CaAlO(BO3) (space group Ccc2) was studied in r²SCAN, where its energy above hull equals 10 meV/atom, its cohesive energy equals 6.46 eV/atom and its density equals 2.61 g/cm³.
C14H8Mn2N12W (space group P-1) was studied in r2SCAN+rVV10, where its energy above hull equals 292 meV/atom, its cohesive energy equals 5.35 eV/atom, its density equals 2.22 g/cm³ and its formation energy with spin-orbit coupling equals 0.049 eV/atom.
tremolite Ca2Mg5Si8O22(OH)2 was studied in r²SCAN, where its energy above hull equals 0.0 meV/atom, its cohesive energy equals 5.99 eV/atom and its density equals 2.97 g/cm³. Measurements on Ca2Mg5Si8O22(OH)2 (C2/m) find a density of 3 g/cm³ (tremolite).
Within r2SCAN+rVV10, C17H7BrMnNO4 (space group P-1) is found to have an energy above hull of 338 meV/atom, a cohesive energy of 5.62 eV/atom and a density of 1.96 g/cm³.